First-principles data

1. Co2 Ni1 Pd1 Ru4 (Amm2): DFT (PBEsol) (remark: another spin order may be lower) magnetic moment 3.05 μB/formula unit
2. Fe1 N2 Pb2 (I4/mmm): DFT (PBEsol) (remark: another spin order may be lower) magnetic moment 3.22 μB/formula unit
3. Al1 Cl2 O6 Sc1 Sr4 (Pmma): r²SCAN+rVV10 magnetic moment 0.00 μB/formula unit
4. Ca5 Ge3 (I4/mcm): r²SCAN+rVV10 magnetic moment 0.00 μB/formula unit